TiIr2Zn (P4/mmm) by r2SCAN meta-GGA => resistivity at 300 K 10 μΩ cm
GaB₅P₆ (P1), substitutional germanium on the boron site (site 3 of 5), 1/10 substitution by DFT-LDA => theoretical gap between filled and empty levels 0.000 eV
Sr2Ir3In5 (Cmc21) by r2SCAN meta-GGA => states at Fermi level with spin-orbit coupling 0.50 per eV per atom
alpha-quartz SiO₂, substitutional zirconium on the silicon site adjacent to a native oxygen interstitial by HSE06 hybrid DFT => net spin moment (charge +2) 2 μB, net spin moment (charge +1) 1 μB, net spin moment (charge 0) 0 μB, net spin moment (charge -1) 1 μB, net spin moment (charge -2) 0 μB
BiGa (P4/nmm) by r²SCAN+rVV10 => colour CIELAB (L*) 88, colour CIELAB (a*) -2, colour CIELAB (b*) 1, colour CIELAB (C*) 3
Si(SeO4)2 (C2/c) by r²SCAN+rVV10 => shear modulus 15 GPa, Young's modulus 36 GPa
otavite (CdCO₃) (R3̄c) by optB88-vdW => theoretical band gap 2.8 eV
ordered Zr₀.₅Ti₀.₅Nb₂ (P2/m) by r2SCAN meta-GGA => electrons per atom (filled shells, Zr 4d) 3.1, band centre from the Fermi level (filled shells, Zr 4d) -1.62 eV, electrons per atom (filled shells, Ti 3d) 2.7, band centre from the Fermi level (filled shells, Ti 3d) -1.18 eV, electrons per atom (filled shells, Nb 4d) 4.3, band centre from the Fermi level (filled shells, Nb 4d) -1.63 eV
AlₓGa₁₋ₓAs (x = 0.375)/Hg₀.₂₅Zn₀.₆₂₅Mg₀.₁₂₅S₀.₅Se₀.₅, coherently strained to (110)-oriented GaAs by HSE06 + spin-orbit coupling (remark: this method failed a lab check: barrier for electrons) => electron barrier from the first layer into the second -0.766 eV
crystalline Zr₃Ti electrode on a-Al₂O₃, with 2 O/nm² at the interface by r²SCAN with HSE06 band edges (remark: a learned potential made the glass; doubtful) => hole barrier 4.707 eV
ordered In₁.₅Ga₄.₅Sn (Immm) by r2SCAN meta-GGA => permittivity at 633 nm (ε1) -43, permittivity at 633 nm (ε2) 30
ordered In₀.₂Al₀.₈Sb (Imm2) by r²SCAN+rVV10 shifted to the HSE06 gap => theoretical onset above band gap 0.41 eV, onset of direct absorption at 10 per μm 2.55 eV, direct absorption at 589 nm 1.9 per μm, efficiency of an ideal solar cell 0.5 μm thick by direct absorption 17.7 %
Rh₆CoFe (P4/mmm) by r2SCAN meta-GGA (remark: metallic, and in good metals electrons carry most of the heat) => bulk over shear modulus 2.08, longitudinal sound speed 5.99 km/s, transverse sound speed 3.24 km/s, mean sound speed 3.62 km/s, Debye temperature 454 K, minimum lattice thermal conductivity 1.2 W/(m K)
WK₂O₄ (C2/m) by r2SCAN meta-GGA => net magnetic moment 0.0 μB per atom
Sr2ICl3 (Amm2) by r²SCAN+rVV10 shifted to the HSE06 gap => onset of direct absorption at 1 per μm 5.49 eV, theoretical onset above band gap 0.18 eV, onset of direct absorption at 10 per μm 6.05 eV, direct absorption at 589 nm 0.00 per μm, efficiency of an ideal solar cell 0.5 μm thick by direct absorption 0.0 %
Zr₃GeO₈ (Pmmm) by r2SCAN meta-GGA => formation energy -3.1 eV per atom
PuCs₂I₂Cl₂ (I4/mmm) by r²SCAN+rVV10 => states at Fermi level with spin-orbit coupling 0.19 per eV per atom
GaZn₃B₆PO₁₂ (R3m), n-type carriers by HSE06 + spin-orbit coupling => Seebeck coefficient at 900 K (doping 1e+18 per cm³) -585 μV/K, Seebeck coefficient at 900 K (doping 1e+19 per cm³) -388 μV/K, Seebeck coefficient at 900 K (doping 1e+20 per cm³) -204 μV/K, Seebeck coefficient at 900 K (doping 1e+21 per cm³) -89 μV/K
LaRhAs (I41md), neutral La vacancy, La-rich by r2SCAN meta-GGA => formation energy 4.9 eV
Mn₆NbTi₅ (Immm) by r²SCAN + spin-orbit coupling => orbital moments (spins along a, Nb) -0.014 μB, orbital moments (spins along b, Nb) -0.014 μB
TlMoOCl₄ (C2) by TASK => hole mass (harmonic mean over directions) 1.213 m_e, largest spin moment on one atom 0.953 μB
hexagonal Hf₂S(101̄0)/cubic AlP(111)A by r²SCAN+rVV10 (remark: this method failed a lab check: work of separation) => work of separation 2.07 J/m²
orthorhombic SiSe₂(100) deposited on orthorhombic Ag₂SO₄(001) by r²SCAN+rVV10 with HSE06 band edges => valence offset (film less substrate) 0.15 eV, conduction offset (film less substrate) -0.36 eV
NaSrP (P-62m), at 300 K by r²SCAN+rVV10 => lattice thermal conductivity (a) 3.0 W/(m K), lattice thermal conductivity (b) 3.0 W/(m K), lattice thermal conductivity (c) 3.8 W/(m K)